Crystal; Symmetry; Theory; Remark; Result
Bi₃PS₃; P2₁/m; r2SCAN+rVV10; -; "energy above hull 71 meV/atom; cohesive energy 3.17 eV/atom; density 6.75 g/cm³; formation energy with spin-orbit coupling -0.138 eV/atom"
BiErSr₂O₆; P2₁/c; r2SCAN meta-GGA; 4f levels left out; "energy above hull 0.0 meV/atom; density 7.34 g/cm³; formation energy with spin-orbit coupling -2.659 eV/atom"